Calculated properties

With HSE, we obtain for Ca3Ni2V3O12 in I-42d a largest absolute integrated magnetization in any Ni atomic sphere of 1.70 Bohr magnetons and a largest absolute integrated magnetization in any V atomic sphere of 0.71 Bohr magnetons.
With HSE, we obtain for Co3B7O13I in R3c a largest absolute integrated magnetization in any Co atomic sphere of 2.60 Bohr magnetons.
With HSE, we obtain for triclinic CuLa4Mn3O12 in P-1 a largest absolute integrated magnetization in any Mn atomic sphere of 3.42 Bohr magnetons and a largest absolute integrated magnetization in any Cu atomic sphere of 0.76 Bohr magnetons.
Calculations on Tb2Cu(SO4)2(TeO3)2 in P-1 with HSE (remark: 4f moments left out) yield a largest absolute integrated magnetization in any Cu atomic sphere of 0.76 Bohr magnetons.
Calculations on monoclinic AlCoO6Te in C2/c with HSE yield a largest absolute integrated magnetization in any Co atomic sphere of 3.18 Bohr magnetons.
With HSE, we obtain for La3MgTi4O12 in P1 a largest absolute integrated magnetization in any Ti atomic sphere of 0.63 Bohr magnetons.
Calculations on monoclinic O8TlV2W in C2/m with HSE yield a largest absolute integrated magnetization in any W atomic sphere of 0.28 Bohr magnetons and a largest absolute integrated magnetization in any V atomic sphere of 0.19 Bohr magnetons.
With HSE, we obtain for trigonal As2BaCePd2 in P-3m1 a largest absolute integrated magnetization in any Ce atomic sphere of 0.99 Bohr magnetons.
With HSE, we obtain for CsFe2P5O16 in Pc a largest absolute integrated magnetization in any Fe atomic sphere of 4.09 Bohr magnetons.
Calculations on Ba4Sn3MoO12 in I4/mmm with HSE yield a largest absolute integrated magnetization in any Mo atomic sphere of 1.10 Bohr magnetons.
With HSE, we obtain for Mn6SbO12 in R-3 a largest absolute integrated magnetization in any Mn atomic sphere of 3.32 Bohr magnetons.
With HSE, we obtain for BaMnO3 in P-6m2 a largest absolute integrated magnetization in any Mn atomic sphere of 2.62 Bohr magnetons. As measured, BaMnO3 (hexagonal, P63/mmc) has an ordered moment of 3 μB (for Mn, 1.8 K).
Calculations on triclinic Ag3ClF3 in P-1 with HSE yield a largest absolute integrated magnetization in any Ag atomic sphere of 0.48 Bohr magnetons, a largest absolute integrated magnetization in any Cl atomic sphere of 0.12 Bohr magnetons and a largest absolute integrated magnetization in any F atomic sphere of 0.10 Bohr magnetons.
Calculations on triclinic Br5FeTl in P-1 with HSE yield a largest absolute integrated magnetization in any Fe atomic sphere of 3.91 Bohr magnetons and a largest absolute integrated magnetization in any Br atomic sphere of 0.15 Bohr magnetons.
Calculations on tetragonal BrCsI2Mn in I4cm with HSE yield a largest absolute integrated magnetization in any Mn atomic sphere of 4.42 Bohr magnetons.
With HSE, we obtain for rhombohedral CeP2Y in R-3m a largest absolute integrated magnetization in any Ce atomic sphere of 0.98 Bohr magnetons.
With HSE, we obtain for trigonal CrMoNpO6 in P-31c a largest absolute integrated magnetization in any Cr atomic sphere of 2.44 Bohr magnetons, a largest absolute integrated magnetization in any Mo atomic sphere of 1.68 Bohr magnetons and a largest absolute integrated magnetization in any Np atomic sphere of 1.45 Bohr magnetons.
With HSE, we obtain for monoclinic RhTe4Ti2 in C2/m a largest absolute integrated magnetization in any Ti atomic sphere of 0.93 Bohr magnetons.
With HSE, we obtain for Rb3KFe2O8 in P-3m1 a largest absolute integrated magnetization in any Fe atomic sphere of 1.45 Bohr magnetons.
Calculations on tetragonal CrIrO6Sn in P4_2nm with HSE yield a largest absolute integrated magnetization in any Cr atomic sphere of 2.39 Bohr magnetons, a largest absolute integrated magnetization in any Ir atomic sphere of 0.84 Bohr magnetons and a largest absolute integrated magnetization in any O atomic sphere of 0.12 Bohr magnetons.
With HSE, we obtain for tetragonal NiO6Sr2Te in I4/m a largest absolute integrated magnetization in any Ni atomic sphere of 1.73 Bohr magnetons.
Calculations on trigonal CrInMo2O8 in P-3m1 with HSE yield a largest absolute integrated magnetization in any Cr atomic sphere of 2.40 Bohr magnetons.
With HSE, we obtain for monoclinic C13H11CuNO4 in Cc a largest absolute integrated magnetization in any Cu atomic sphere of 0.73 Bohr magnetons.
Calculations on UAm3O7 in Cmcm with HSE yield a largest absolute integrated magnetization in any Am atomic sphere of 5.56 Bohr magnetons and a largest absolute integrated magnetization in any U atomic sphere of 0.90 Bohr magnetons.
Calculations on trigonal Cd2F9LiRb3 in P-3m1 with HSE yield a largest absolute integrated magnetization in any F atomic sphere of 0.11 Bohr magnetons and a largest absolute integrated magnetization in any Cd atomic sphere of 0.11 Bohr magnetons.
Calculations on Cs2UW3O12 in P2/m with HSE yield a largest absolute integrated magnetization in any U atomic sphere of 1.11 Bohr magnetons and a largest absolute integrated magnetization in any W atomic sphere of 0.43 Bohr magnetons.
With HSE, we obtain for tetragonal BaGd2Mn2O7 in P4_2/mnm a largest absolute integrated magnetization in any Gd atomic sphere of 6.84 Bohr magnetons and a largest absolute integrated magnetization in any Mn atomic sphere of 3.51 Bohr magnetons.
Calculations on triclinic Br8Li2MoRb in P-1 with HSE yield a largest absolute integrated magnetization in any Mo atomic sphere of 0.98 Bohr magnetons and a largest absolute integrated magnetization in any Br atomic sphere of 0.12 Bohr magnetons.
With HSE, we obtain for monoclinic Cl6LiTi2 in C2/m a largest absolute integrated magnetization in any Ti atomic sphere of 1.18 Bohr magnetons.
Calculations on TiW3(PO4)6 in P1 with HSE yield a largest absolute integrated magnetization in any W atomic sphere of 0.91 Bohr magnetons.
With HSE, we obtain for monoclinic AgCo3Cs2F12 in C2/m a largest absolute integrated magnetization in any Co atomic sphere of 3.15 Bohr magnetons and a largest absolute integrated magnetization in any F atomic sphere of 0.16 Bohr magnetons.
With HSE, we obtain for monoclinic K3O6PdSc2 in C2/m a largest absolute integrated magnetization in any Pd atomic sphere of 0.56 Bohr magnetons and a largest absolute integrated magnetization in any O atomic sphere of 0.17 Bohr magnetons.